Computed values

Formula & Symmetry & Method & Result \\
\hline
α-cristobalite SiO2 & - & PET-OMat-S (machine-learned potential) & unit cell volume 183.6 Å³; number of formula units Z 4 \\
FePt2Ni & P2/m, #10 & EAM (force field) & unit cell volume 50.59 Å³; number of formula units Z 1 \\
Pd3Si4 & R-3m & PET-MAD-S 1.6 (machine-learned potential) & volume of the conventional unit cell (hexagonal axes) 330.5 Å³; number of atoms in the cell 21 \\
Co2AlSi2 & P-3m1, #164 & r2SCAN+rVV10 & conventional cell volume 59.85 Å³; number of formula units Z 1; volume per atom 11.97 Å³ \\
HfZnIn2 & P4/mmm, #123 & PET-OMAD-S (machine-learned potential) & cell volume (Z = 1) 77.38 Å³ \\
L12 Pd3Fe & Pm-3m, #221 & DFT-LDA & unit-cell volume (Z = 1) 54.36 Å³ \\
V7Cr3B16 & Pmm2, #25 & r²SCAN & unit cell volume (26 atoms) 207.7 Å³; volume per atom 7.990 Å³ \\
chalcopyrite CdSiAs2 & I-42d, #122 & SOGGA & volume of the unit cell (16 atoms) 375.8 Å³; volume per atom 23.48 Å³ \\
Ti2NbMo3 & Cmmm, #65 & GGA-PBEsol & unit cell volume (12 atoms) 188.4 Å³ \\
Mg2LuWO6 & C2/m, #12 & PET-OMAD-S (machine-learned potential) & cell volume V 238.0 Å³; number of formula units Z 2 \\
ZrSiO & Cmcm, #63 & r²SCAN & volume of the conventional unit cell (Z = 4) 172.3 Å³; volume per atom 14.36 Å³ \\
orthorhombic Sr2Ge & Pnma & r²SCAN & conventional cell volume (Z = 4) 404.2 Å³; volume per atom 33.68 Å³ \\
Cu2HgSnTe3Se & Cm, #8 & HSE & unit-cell volume (16 atoms) 464.2 Å³ \\
SrCuGe & P6_3/mmc, #194 & PET-OMAD-S (machine-learned potential) & volume of the unit cell 135.9 Å³; number of atoms in the cell 6; volume per atom 22.65 Å³ \\
ScCdIn2 & P4/mmm, #123 & MACE-MPA-0 (machine-learned potential) & unit-cell volume 90.75 Å³; number of formula units Z 1 \\
Rb2TeCl4Br2 & I4/mmm, #139 & PET-OMAD-S (machine-learned potential) & volume of the conventional unit cell (Z = 2) 562.7 Å³ \\